{"formula": "Co6Pt2C", "sg": "Fm-3m", "xc": "r2SCAN meta-GGA", "unit cell volume [Å³]": 403.2, "number of formula units Z": 4, "volume per atom [Å³]": 11.20}
{"formula": "MgHg₂CdS₄", "sg": "I-42m, #121", "xc": "r2SCAN+rVV10", "unit cell volume [Å³]": 393.8, "number of formula units Z": 2}
{"formula": "C₁₁H₁₄N₂O₄", "sg": "P-1, #2", "xc": "r2SCAN+rVV10", "unit cell volume (Z = 2) [Å³]": 540.0}
{"formula": "Sn5SSe2Te2", "sg": "R3m", "xc": "DFT-LDA", "unit cell volume (hexagonal axes) [Å³]": 808.2, "number of formula units Z": 3}
{"formula": "K₂V(PO₄)₂", "sg": "C2/m, #12", "xc": "r2SCAN+U", "unit cell volume (26 atoms) [Å³]": 371.0, "volume per atom [Å³]": 14.27}
{"formula": "CdZnSn₂O₆", "sg": "R3, #146", "xc": "DFT (PBE)", "unit cell volume (hexagonal axes) [Å³]": 382.1, "number of formula units Z": 3}
{"formula": "BaPtGa₃", "sg": "I4mm, #107", "xc": "DFT (PBEsol)", "unit cell volume [Å³]": 212.5, "number of formula units Z": 2, "volume per atom [Å³]": 21.25}
{"formula": "C15 GdFe₂", "sg": "Fd-3m, #227", "xc": "r2SCAN meta-GGA", "unit cell volume [Å³]": 402.5, "number of atoms in the cell": 24}